DFT results

Q: What does DFT (r2SCAN) give for LaRh6Ga12 (R-3m)?
A: The unscreened intraband plasma energy is 3.08 eV, the unscreened plasma energy (minimum over polarisation directions) is 2.74 eV, the energy of the lowest plasmon mode is 15.41 eV, the fraction of incident sunlight absorbed by an opaque specimen is 44 %, the daylight transmittance of a 10 nm film is 25 % and the width of the hyperbolic frequency range is 0.00 eV.